We ran r²SCAN on tetragonal Cd5S2Te3 (I-4m2) and found that its lowest optical phonon at the zone centre (negative if imaginary) is 29.55 cm⁻¹, its mean lattice thermal conductivity at 300 K is 3.598 W/(m K), its lattice thermal conductivity across the c axis at 300 K is 4.057 W/(m K) and its mean lattice thermal conductivity at 300 K with a single isotope of each element is 3.647 W/(m K).

When monoclinic Rb3K4LiCl8 (C2/m) is calculated with r²SCAN+rVV10 shifted to the HSE06 gap, the onset of direct absorption at 1 per μm is 6.30 eV, the computed onset above band gap is 0.02 eV, the onset of direct absorption at 10 per μm is 7.08 eV, the direct absorption at 589 nm is 0.00 per μm and the efficiency of an ideal solar cell 0.5 μm thick by direct absorption is 0.0 %.

When the (0 0 1) tetragonal HfV2 surface (I4_122) (top layer half a layer of V, then Hf) is calculated with r²SCAN, the work function is 3.71 eV.

We ran r²SCAN+rVV10 on Si2SeS3 (Cm) (remark: without LO-TO splitting) and found that its highest zone-center phonon is 604 cm-1.

We ran r²SCAN on cubic TaP2O7 (Pa-3) and found that its site moments (Ta) is 0.40 μB.

We ran r²SCAN on monoclinic BaCaFeN2 (C2/m) and found that its distance to the next valence band of its spin is 0.03 eV.

We ran r²SCAN on orthorhombic Cu2Au3Al2 (Immm) and found that its states at the Fermi level per eV per atom of its element (Cu 3d) is 0.054, its states at the Fermi level per eV per atom of its element (Au 5d) is 0.065 and its states at the Fermi level per eV per atom of its element (Al 3p) is 0.26.

When monoclinic Ba2GeF8 (C2/m) is calculated with r²SCAN, the computed band gap is 7.10 eV.

When rhombohedral CoBO3 (R-3c) (T/K = 600) is calculated with r²SCAN+U, the frequency below which heat is carried (50%) is 146 cm-1 and the frequency below which heat is carried (90%) is 328 cm-1.

When hexagonal Gd2O3 (P-3m1) ([1-100], [0001] shear strain component = +3.38%) is calculated with DD-r²SCANH, the largest spin moment on one atom is 6.935 μB.

We ran r²SCAN+rVV10 on GaSnBi2 (P4/mmm) and found that its states at the Fermi level is 0.52 per eV per atom.

When a N-for-O substitution in monoclinic Mg5CdO6 (C2/m) (4i site at (0.24, 0, 0.77)) is calculated with HSE06, the transition level above valence band (+1/0) is 0.75 eV, the transition level below conduction band (+1/0) is 3.81 eV, the transition level above valence band (0/-1) is 1.74 eV and the transition level below conduction band (0/-1) is 2.82 eV.

We ran r²SCAN+D4 on spinel-type K2Cd(CN)4 and found that its formation energy is -0.11 eV/atom.

We ran r²SCAN+rVV10 with HSE06 band edges on a TiS2 contact to 1L-MoSSe (Se side down) (remark: this method failed a lab check: a barrier's change between two contacts, against spectra) and found that its electron barrier is 1.767 eV and its hole barrier is 0.18 eV.

We ran G0W0+BSE on trigonal MoZnInF6 (P312) and found that its binding energy of the lowest direct exciton is 3.936 eV.

When cubic TiOs2Ge (Fm-3m) is calculated with r²SCAN, the density of states within about 0.2 eV of the Fermi level is 0.023 states/eV per atom.

When monoclinic Ca8Ga2Sn (C2/m) is calculated with r²SCAN, the magnetisation is 0.056 T and the spin polarisation at Fermi level is 49 %.

We ran r²SCAN+U on BiScCr2O6 (R3) and found that its formation energy is -2.45 eV/atom.

When a neutral missing La atom in orthorhombic La3Co (Pnma) (8d site (0.15, 0.07, 0.67), La-rich conditions) is calculated with r²SCAN, the formation energy is 1.66 eV.

When hexagonal Ca3WN3 (P6_3/m) is calculated with r²SCAN, the volume is 18.0 Å³/atom.

We ran HSE06 on tetragonal Cd2SiAs2Br2 (I-42d) and found that its computed least direct gap is 1.45 eV and its computed band gap with spin-orbit coupling is 1.43 eV.

When tetragonal Zr2Ni2InBi (I-42d) is calculated with r²SCAN, the vibrational free energy (50 K) is 30 meV/atom, the vibrational free energy (100 K) is 26 meV/atom, the vibrational free energy (200 K) is 8 meV/atom, the vibrational free energy (298 K) is -22 meV/atom, the vibrational free energy (600 K) is -156 meV/atom and the vibrational free energy (1000 K) is -394 meV/atom.

We ran r²SCAN on monoclinic ScGaAl2S6 (C2/c) and found that its formation energy is -1.29 eV/atom.

When Ruddlesden–Popper Sr3V2O7 is calculated with r²SCAN, the volume is 12.4 Å³/atom.

When Cu5Mn2(PO4)4(OH)2 (P-1) is calculated with r²SCAN+U shifted to the HSE06 gap, the refractive index at long wavelengths is 1.82, the electronic permittivity is 3.33, the refractive index at 589 nm is 1.88, the birefringence at long wavelengths is 0.112, the birefringence at 589 nm is 0.142 and the Abbe number is 17.

When rhombohedral ZnInAsSe (R3m) (under biaxial strain of +1% in the (0001) plane) is calculated with r²SCAN, the volume is 26.2 Å³/atom.

We ran r²SCAN on orthorhombic Ca4ZnGa3 (Pmm2) and found that its elastic constant (C11) is 33.6 GPa, its elastic constant (C12) is 31.2 GPa, its elastic constant (C13) is 27.7 GPa, its elastic constant (C22) is 89.0 GPa, its elastic constant (C23) is 23.0 GPa and its elastic constant (C33) is 69.6 GPa.

We ran r²SCAN+rVV10 on a neutral missing S atom in rhombohedral HfS2 (R-3m) (6c position, (x, y, z) = (0, 0, 0.21), sulfur-rich environment) and found that its unrelaxed formation energy is 4.58 eV and its change of net moment is 0.0 μB.

When rhombohedral Li4Tm3ScSe8 (R-3m) is calculated with r²SCAN, the volume is 22.0 Å³/atom.

When trigonal In2Sn7 (P-31m) is calculated with r²SCAN, the volume is 27.3 Å³/atom.

When BeHg3S2Se2 (Fmm2) (+2% biaxial strain in the (001) plane, other dimensions held) is calculated with HSE06, the lowest optical phonon at the zone centre (negative if imaginary) is 26.25 cm⁻¹.

When orthorhombic Sr2FeIr2 (Immm) is calculated with r²SCAN, the states at the Fermi level per eV per atom of its element (Sr 4d) is 0.22, the states at the Fermi level per eV per atom of its element (Fe 3d) is 0.43 and the states at the Fermi level per eV per atom of its element (Ir 5d) is 0.49.